formula; space group; functional; result
ScNi6In6; P6/mmm; r²SCAN; unit cell volume (13 atoms) 208.4 Å³
Zn2In2MgSr; P-3m1; r2SCAN+rVV10; "unit cell volume 139.8 Å³; number of atoms in the cell 6; volume per atom 23.30 Å³"
Au3AgPd4; R-3m; HISS; "unit cell volume (hexagonal axes) 388.6 Å³; number of formula units Z 3; volume per atom 16.19 Å³"
HfSi5C3Ge3; P3m1; r²SCAN; "unit cell volume (12 atoms) 182.1 Å³; volume per atom 15.18 Å³"
B2 MgAu; Pm-3m; r2SCAN+rVV10; "unit cell volume 34.53 Å³; number of atoms in the cell 2"
Bi3Y4Te; I4/mmm; r2SCAN+rVV10; "unit cell volume (16 atoms) 489.4 Å³; volume per atom 30.59 Å³"
Ga4TeSeS2; P3m1; PET-OMAD-S+D3(BJ) (machine-learned potential); "unit cell volume 180.8 Å³; number of formula units Z 1"
Al16InSb15O48; R3; optB86b-vdW; "unit cell volume (hexagonal axes, Z = 3) 3374 Å³; volume per atom 14.06 Å³"
ZB InP; -; GGA-PBE; "unit cell volume 211.8 Å³; number of atoms in the cell 8"
Mg2YBiO6; R3; vdW-DF3-opt2; unit cell volume (hexagonal axes, 30 atoms) 370.0 Å³
Ag8Cd4MnSn3Se12S4; Cm; r2SCANh; "unit cell volume 1701 Å³; number of atoms in the cell 64"
Al2KPS6; I422; r²SCAN; unit cell volume (Z = 4) 1100 Å³
B2 LaMg; Pm-3m; PET-MAD-S 1.6 (machine-learned potential); "unit cell volume 63.15 Å³; number of formula units Z 1; volume per atom 31.58 Å³"
Sn5PbSe2S4; C2; GGA-PBEsol; "unit cell volume 596.5 Å³; number of atoms in the cell 24"
GeSi6C6Sn; R3m; GGA-PBE; "unit cell volume (hexagonal axes) 523.0 Å³; number of formula units Z 3"
GePbS4; I-4; HSE; "unit cell volume 337.7 Å³; number of formula units Z 2"
Sr2TeS; P4/mmm; GGA-PBEsol; "unit cell volume 127.0 Å³; number of formula units Z 1; volume per atom 31.75 Å³"
NiPt5Fe4; P4/mmm; PET-OMat-S (machine-learned potential); unit cell volume (Z = 1) 130.3 Å³
RuMn5Ta6; Immm; r²SCAN; "unit cell volume 345.4 Å³; number of atoms in the cell 24"
MoO2; P63/mmc; PBE+D3(BJ); unit cell volume (6 atoms) 68.40 Å³
Sc3Fe4Ge4; Immm; r²SCAN; "unit cell volume 349.6 Å³; number of formula units Z 2"
Ga2Rh3Ge5; I4/mmm; r²SCAN; unit cell volume (40 atoms) 652.8 Å³
InAlS3; Cc; PET-OMat-S+D3(BJ) (machine-learned potential); "unit cell volume 523.8 Å³; number of atoms in the cell 20; volume per atom 26.19 Å³"
CuAlC4N4; P-43m; LAK; "unit cell volume 200.3 Å³; number of formula units Z 1"